DFT results

tetragonal BaK$_2$MgPt in P4/nmm; r2SCAN; volume of the unit cell (Z = 2): 467.5 Å³
tetragonal O$_4$RhTa in I4$_1$md; PBE; volume of the unit cell (24 atoms): 275.3 Å³
tetragonal In$_2$N$_4$ScY in I-4m2; PBEsol; volume of the unit cell: 203.7 Å³; number of atoms in the cell: 16; volume per atom: 12.73 Å³
LaBiSnS5 in Pnnm; r²SCAN+rVV10; conventional cell volume (32 atoms): 721.0 Å³; volume per atom: 22.53 Å³
monoclinic Al$_2$As$_4$Sr$_3$ in C2/c; r²SCAN+rVV10; volume of the conventional unit cell: 958.3 Å³; number of formula units Z: 4
SrPdSi2Ge in C2; r2SCAN; unit cell volume (Z = 2): 192.5 Å³; volume per atom: 19.25 Å³
monoclinic AgC$_4$CaLi in Cm; r2SCAN; unit-cell volume: 237.0 Å³; number of formula units Z: 2
hexagonal BrCl$_3$Zn$_2$ in P-6m2; PBE; volume of the conventional unit cell: 155.6 Å³; number of formula units Z: 1; volume per atom: 25.93 Å³
orthorhombic CdCu$_2$Nd$_2$ in Cmmm; PBEsol; volume of the conventional unit cell: 220.2 Å³; number of atoms in the cell: 10
tetragonal Nb$_3$VW$_2$ in P4/mmm; r2SCAN; unit cell volume (6 atoms): 98.88 Å³
tetragonal AcAgOTe in P4/nmm; TM; volume of the unit cell (Z = 2): 182.9 Å³
tetragonal Ag$_5$Zr$_3$ in P4/mmm; PBEsol; volume of the unit cell: 149.9 Å³; number of atoms in the cell: 8
rhombohedral Be$_3$Pd$_2$Si in R-3m; r2SCAN; volume of the conventional unit cell (hexagonal axes, Z = 3): 193.1 Å³
trigonal C$_2$Ti$_3$ in P-3m1; LDA; cell volume V: 57.32 Å³; number of formula units Z: 1
tetragonal CuNaS in P4/nmm; PET-OMat-S (machine-learned potential); cell volume V: 101.4 Å³; number of formula units Z: 2
orthorhombic HgS$_4$SnSr in Ama2; r²SCAN+rVV10; unit-cell volume (Z = 4): 722.7 Å³
monoclinic Au$_2$S$_4$SnZn in C2/m; r2SCAN; volume of the unit cell: 351.2 Å³; number of atoms in the cell: 16
NiGe in P213; r2SCAN; volume of the conventional unit cell: 101.9 Å³; number of formula units Z: 4
rock-salt ZrN in Fm-3m; LDA; conventional cell volume: 91.78 Å³; number of formula units Z: 4
cubic Cl$_6$CuRb$_2$Sb in Fm-3m; r²SCAN+rVV10; conventional cell volume (40 atoms): 1066 Å³; volume per atom: 26.66 Å³
V3Co4NiSi4 in Pm; PET-OMat-S (machine-learned potential); conventional cell volume: 142.9 Å³; number of atoms in the cell: 12
tetragonal GaMoNi$_2$ in P4/mmm; LDA; cell volume V: 47.74 Å³; number of atoms in the cell: 4
orthorhombic Cl$_7$KMn$_2$ in Cmmm; PBEsol (remark: not the ground state); conventional cell volume: 522.7 Å³; number of atoms in the cell: 20; volume per atom: 26.13 Å³
monoclinic As$_2$Mn$_5$Pt in C2; r²SCAN+rVV10; cell volume V (32 atoms): 494.1 Å³